First-principles data

| compound | space group | case | method | result | measured |
|---|---|---|---|---|---|
| Ca2Au3 | Cmcm, orthorhombic | - | r²SCAN | E above hull 29 meV per atom; E_coh 3.67 eV/atom; DOS(E_F) 0.37 per eV per atom; unrenormalized Sommerfeld coefficient γ_0 4.35 mJ/(mol K²); ρ 9.29 g/cm³; spin-orbit-corrected formation energy per atom -0.778 eV/atom | - |
| TiAlO3 | R-3, rhombohedral | +1.5% (0001) biaxial strain, out-of-plane dimension fixed | PBEsol+DMFT | Sommerfeld coefficient 27.265 mJ/(mol K²) | - |
| Rb3Fe2S4 | Pnma | - | r2SCAN+rVV10 | phonon entropy S_ph(50 K) 50.4 J/(mol K); phonon entropy S_ph(100 K) 130.5 J/(mol K); phonon entropy S_ph(200 K) 250.2 J/(mol K); phonon entropy S_ph(298 K) 331.2 J/(mol K); phonon entropy S_ph(600 K) 482.4 J/(mol K); phonon entropy S_ph(1000 K) 595.8 J/(mol K) | - |
| PdAgO2 | R-3m, rhombohedral | - | PBEsol+DMFT | Sommerfeld coefficient 19.288 mJ/(mol K²) | - |
| Mg2Sc6O | Fm-3m | - | r²SCAN | minimum optical phonon frequency ω_min at the Γ point (imaginary modes negative) 60.36 cm⁻¹; directionally averaged linear coefficient of thermal expansion (CTE) at 300 K 10.61 ppm/°C; Grüneisen coefficient at a temperature of 300 K 1.126; C_p(300 K) 214.47 J/(mol K); S at 298.15 K 260.01 J/(mol K) | - |
| Ti3NiTe6 | R-3, rhombohedral | - | PBEsol+DMFT | Sommerfeld coefficient 18.15 mJ/(mol K²) | - |
| TiPtGe | P-6m2, hexagonal | - | PBEsol+DMFT | Sommerfeld coefficient 4.203 mJ/(mol K²) | - |
| LaRuSi | P4/nmm, tetragonal | - | PBEsol+DMFT | Sommerfeld coefficient 5.259 mJ/(mol K²) | - |
| Mn2NiRh9 | P4/mmm, tetragonal | - | r²SCAN | E above hull 30 meV per atom; E_coh 5.14 eV/atom; DOS(E_F) 1.08 per eV per atom; unrenormalized Sommerfeld coefficient γ_0 30.5 mJ/(mol K²); ρ 11.21 g/cm³ | - |
| SrSnSb2 | I4/mcm | - | r2SCAN+rVV10 | E above hull 20 meV per atom; E_coh 3.36 eV/atom; DOS(E_F) 0.14 per eV per atom; unrenormalized Sommerfeld coefficient γ_0 1.36 mJ/(mol K²); ρ 6.02 g/cm³; spin-orbit-corrected formation energy per atom -0.607 eV/atom | - |
| Zr3CoIn | C2/m, monoclinic | - | r²SCAN | E above hull 113 meV per atom; E_coh 5.06 eV/atom; DOS(E_F) 0.72 per eV per atom; unrenormalized Sommerfeld coefficient γ_0 8.50 mJ/(mol K²); ρ 7.27 g/cm³ | - |
| ZrCoRhSn | F-43m, cubic | - | r²SCAN | E above hull 6 meV per atom; E_coh 5.41 eV/atom; DOS(E_F) 0.16 per eV per atom; unrenormalized Sommerfeld coefficient γ_0 1.52 mJ/(mol K²); ρ 9.37 g/cm³; spin-orbit-corrected formation energy per atom -0.629 eV/atom | - |
| SrCoNb2N4 | Cmcm | - | r²SCAN | E above hull 47 meV per atom; E_coh 5.79 eV/atom; DOS(E_F) 0.11 per eV per atom; unrenormalized Sommerfeld coefficient γ_0 2.08 mJ/(mol K²); ρ 6.87 g/cm³ | - |
| GdPdIn2 | Cmcm, orthorhombic | - | r²SCAN | E above hull 0.0 meV per atom; E_coh 3.97 eV/atom; DOS(E_F) 0.42 per eV per atom; unrenormalized Sommerfeld coefficient γ_0 4.00 mJ/(mol K²); ρ 9.19 g/cm³ | - |
| HfTiMo4 | F-43m | - | r²SCAN | E above hull 80 meV per atom; E_coh 5.67 eV/atom; DOS(E_F) 0.50 per eV per atom; unrenormalized Sommerfeld coefficient γ_0 7.02 mJ/(mol K²); ρ 9.71 g/cm³; spin-orbit-corrected formation energy per atom -0.077 eV/atom | - |
| BaEu2PtO5 | P-4b2, tetragonal | - | r²SCAN | phonon entropy S_ph(50 K) 25.2 J/(mol K); phonon entropy S_ph(100 K) 82.8 J/(mol K); phonon entropy S_ph(200 K) 180.9 J/(mol K); phonon entropy S_ph(298 K) 253.8 J/(mol K); phonon entropy S_ph(600 K) 397.8 J/(mol K); phonon entropy S_ph(1000 K) 509.4 J/(mol K) | - |
| Cu4AgBi | F-43m, cubic | - | r²SCAN | E above hull 131 meV per atom; E_coh 3.32 eV/atom; DOS(E_F) 0.16 per eV per atom; unrenormalized Sommerfeld coefficient γ_0 2.34 mJ/(mol K²); ρ 10.51 g/cm³; spin-orbit-corrected formation energy per atom 0.159 eV/atom | - |
| YMg5 | P-62m, hexagonal | - | r²SCAN | E above hull 49 meV per atom; E_coh 2.13 eV/atom; DOS(E_F) 0.50 per eV per atom; unrenormalized Sommerfeld coefficient γ_0 7.08 mJ/(mol K²); ρ 2.38 g/cm³ | - |
| V6Ni16Si7 | Fm-3m, cubic | - | r²SCAN | Cv (T = 50 K) 93 J/(mol K); Cv (T = 100 K) 328 J/(mol K); Cv (T = 200 K) 560 J/(mol K); Cv (T = 298 K) 638 J/(mol K); Cv (T = 600 K) 699 J/(mol K); Cv (T = 1000 K) 713 J/(mol K) | - |
| B20 MnSi | P213 | +0.5% uniaxial strain along [001] | PBEsol+DMFT | Sommerfeld coefficient 11.074 mJ/(mol K²) | unstrained MnSi (P213): Sommerfeld coefficient = 36 mJ/(mol K²) |
| orthorhombic Ba2P2O7 | - | - | r²SCAN | Cv (T = 50 K) 48 J/(mol K); Cv (T = 100 K) 100 J/(mol K); Cv (T = 200 K) 155 J/(mol K); Cv (T = 298 K) 189 J/(mol K); Cv (T = 600 K) 240 J/(mol K); Cv (T = 1000 K) 260 J/(mol K) | - |
| Rh2PdPt6 | C2/m, monoclinic | - | r²SCAN | E above hull 54 meV per atom; E_coh 5.43 eV/atom; DOS(E_F) 1.01 per eV per atom; unrenormalized Sommerfeld coefficient γ_0 21.33 mJ/(mol K²); ρ 18.1 g/cm³; spin-orbit-corrected formation energy per atom 0.024 eV/atom | - |
| Y2Pd3Au2 | C2/m, monoclinic | - | r²SCAN | E above hull 55 meV per atom; E_coh 4.77 eV/atom; DOS(E_F) 0.34 per eV per atom; unrenormalized Sommerfeld coefficient γ_0 5.60 mJ/(mol K²); ρ 11.26 g/cm³; spin-orbit-corrected formation energy per atom -0.862 eV/atom | - |
| MgMnO2 | R-3m, rhombohedral | - | r2SCAN+U | Cv (T = 50 K) 6.0 J/(mol K); Cv (T = 100 K) 27.6 J/(mol K); Cv (T = 200 K) 63.6 J/(mol K); Cv (T = 298 K) 80.0 J/(mol K); Cv (T = 600 K) 94.0 J/(mol K); Cv (T = 1000 K) 97.6 J/(mol K) | - |